Simulation summary

PBE predicts that a neutral missing Si atom (v_Si) (6-fold site) in ordered Sn0.25Si0.75O2 [Immm] (calculated in a cell of 36 atoms) has a calculated widest gap in the density of states around EF of 3.225 eV and a calculated energy of the lowest unoccupied state relative to the highest occupied state of 0.000 eV.